Calculated properties

r2SCAN+rVV10 run on monoclinic Rb2Rh2USe6 (C2/m, No. 12) finished: volume = 27.0 Å3/atom
r2SCAN+rVV10 run on orthorhombic CaSO4(100) grown on hexagonal In2Se3(10-10) finished: W_sep = 0.307 J m⁻², shortest nearest-neighbor distance across the interface = 2.29 Å, interface dipole potential step ΔV = -0.633 eV